Calculated properties

Pb3Si3N8 (space group R3) by PBEsol => density 7.575 g/cm³, mean distance to the nearest neighbour 1.836 Å, lattice constant a 9.811 Å, lattice constant c 6.452 Å, mean distance from the Pb site to its 4 nearest neighbours 2.115 Å
CdPtZr$_6$ (space group Pm$\bar{3}$, cubic) by r²SCAN => density 8.41 g/cm³, energy above competing phases 34 meV/atom, cohesive energy 5.44 eV/atom, states at Fermi level 1.18 per eV per atom
red lead (space group Pbam, orthorhombic) by r2SCAN+rVV10 => density 9.87 g/cm³, energy above competing phases 19 meV/atom, cohesive energy 4.14 eV/atom; vs measured: Pb3O4 (P42/mbc): density 8.925 g/cm³; Pb3O4 (tetragonal, P42/mbc): cohesive energy 3.3927 eV per atom (0 K)
FeCrO3 (space group R32) by r2SCAN+U => density 5.20 g/cm³, energy above competing phases 21 meV/atom; vs measured: FeCrO3 (R-3c): density 5 g/cm³
CrMg$_2$I$_6$ (space group C2/m, monoclinic) by r2SCAN+rVV10 => density 4.69 g/cm³, energy above competing phases 5 meV/atom, cohesive energy 2.80 eV/atom
LiV4N5 (space group C2/m) by PBEsol => density 5.64 g/cm³, states at Fermi level 0.50 per eV per atom
Ga$_4$In$_3$Ni$_3$ (space group Im$\bar{3}$m, cubic) by r²SCAN => density 7.99 g/cm³, energy above competing phases 78 meV/atom, cohesive energy 3.48 eV/atom, states at Fermi level 0.25 per eV per atom
Al2CrS4 (space group I-4) by r²SCAN => density 2.54 g/cm³, cohesive energy 4.30 eV/atom; vs measured: Al2CrS4 (spinel, Fd-3m): density 3.18 g/cm³ (X-ray density)
SnNi$_2$Hf$_2$ (space group P3m1, trigonal) by r²SCAN => density 11.06 g/cm³, cohesive energy 5.42 eV/atom, states at Fermi level 0.69 per eV per atom
silver bismuth telluride (space group R$\bar{3}$m, rhombohedral) by r2SCAN+rVV10 => density 8.15 g/cm³, energy above competing phases 12 meV/atom; vs measured: AgBiTe2 (phase not stated): density 8.14 g/cm³ (X-ray density)
LaScAl2O6 (space group R32) by PBE => density 5.291 g/cm³, mean distance to the nearest neighbour 1.975 Å, lattice constant a 5.288 Å, lattice constant c 12.98 Å, mean distance from the Sc site to its 3 nearest neighbours 2.105 Å
NiPS (space group Pmn2$_1$, orthorhombic) by r²SCAN => density 4.63 g/cm³, energy above competing phases 31 meV/atom, cohesive energy 4.09 eV/atom, states at Fermi level 0.49 per eV per atom
CH$_2$B$_2$O$_2$ (space group I2$_1$2$_1$2$_1$, orthorhombic) by PBE => density 1.29 g/cm³, energy above competing phases 38 meV/atom, cohesive energy 5.65 eV/atom
vanadium(III) bromide (space group P$\bar{1}$, triclinic) by r2SCAN+U+rVV10 => density 4.39 g/cm³, energy above competing phases -59 meV/atom; vs measured: VBr3 (BiI3 type, R-3): density 4.2 g/cm³ (298 K, pycnometer)
PaPtP (space group P3m1) by r²SCAN => density 13.23 g/cm³, cohesive energy 6.37 eV/atom
indium hydroxide (space group Cc, monoclinic) by PBEsol => density 4.64 g/cm³; vs measured: In(OH)3 (Im-3): density 4.4 g/cm³
MnMg$_2$H$_7$ (space group Cmme, orthorhombic) by r²SCAN => density 2.54 g/cm³, cohesive energy 2.51 eV/atom
Ir$_2$KSbAs (space group P4/nmm, tetragonal) by r²SCAN => density 8.74 g/cm³, energy above competing phases 7 meV/atom, cohesive energy 4.55 eV/atom, states at Fermi level 0.29 per eV per atom
manganese(II) oxide (space group I$\bar{4}$m2, tetragonal) by r2SCAN+rVV10 => density 4.67 g/cm³, cohesive energy 5.09 eV/atom; vs measured: MnO (manganosite, cubic, Fm-3m): density 5.364 g/cm³ (specific gravity); MnO (rock-salt, Fm-3m): cohesive energy 4.75 eV per atom
VHgF$_6$ (space group P$\bar{1}$, triclinic) by r2SCAN+U => density 5.42 g/cm³, energy above competing phases -10 meV/atom
RbBa2TaO5 (space group I4/mcm) by r²SCAN => density 6.00 g/cm³, cohesive energy 5.83 eV/atom
Ir$_2$VTi$_2$B$_2$ (space group Cmmm, orthorhombic) by r²SCAN => density 11.04 g/cm³, energy above competing phases 97 meV/atom, cohesive energy 6.67 eV/atom, states at Fermi level 0.55 per eV per atom
PdNiK$_2$F$_6$ (space group Fm$\bar{3}$m, cubic) by r²SCAN => density 4.21 g/cm³, energy above competing phases 6 meV/atom, cohesive energy 3.95 eV/atom
Ir$_2$YP$_2$ (space group P3$_1$21, trigonal) by r²SCAN => density 9.96 g/cm³, energy above competing phases 68 meV/atom, cohesive energy 6.05 eV/atom, states at Fermi level 0.66 per eV per atom